{"formula": "hexagonal ScAgSi", "sg": "P-6m2", "xc": "GGA-PBEsol", "softest optical mode frequency at q = 0 (negative if unstable) [1/cm]": 132.1}
{"formula": "BaSi2O5", "sg": "Pnma", "case": "interstitial Ba", "xc": "HSE", "remark": "further charges may be stable", "(+/2+) defect level above the top of the valence band [eV]": 5.83, "(+/2+) defect level below the bottom of the conduction band [eV]": 0.78}
{"formula": "Ba2Pd6InB", "sg": "R-3m", "xc": "r²SCAN", "optical reflectivity R at 450 nm [%]": 49, "optical reflectivity R at 550 nm [%]": 54, "optical reflectivity R at 633 nm [%]": 53, "optical reflectivity R at 650 nm [%]": 51}
{"formula": "tetragonal Sr2CuO2(CO3)", "sg": "I4/m", "xc": "r²SCAN", "modulus of elasticity in shear [GPa]": 43.3, "E-modulus [GPa]": 113, "Poisson's ratio": 0.30, "density [g/cc]": 4.81, "bulk modulus [GPa]": 94.5, "elastic anisotropy (universal index)": 0.78}
{"formula": "rhombohedral Sc4IrAg3", "sg": "R-3m", "xc": "r²SCAN", "Fermi-level DOS including spin-orbit effects [per eV per atom]": 0.65}
{"formula": "MgRhP", "sg": "Pnma", "xc": "r²SCAN", "bare Drude plasma energy [eV]": 3.82, "minimum unscreened plasma energy over polarizations [eV]": 2.91, "lowest plasmon energy ħω_pl [eV]": 19.75, "plasmonic figure of merit −ε′/ε″ at 633 nm": 0.16, "absorptance averaged over the solar spectrum in the opaque limit [%]": 49, "visible transmittance T_vis at a film thickness of 10 nm [%]": 39}
{"formula": "Nb1.75Mo0.25O5", "sg": "C2/c", "case": "randomly mixed alloy", "xc": "r²SCAN", "volume [Å³ per atom]": 12.0}
{"formula": "P63/mmc Zn(0001)/P-3m1 La2O3(0001) stack, lattice match 2", "xc": "r2SCAN+rVV10", "remark": "this method failed a lab check: work of separation", "W_sep [J/m²]": 0.734}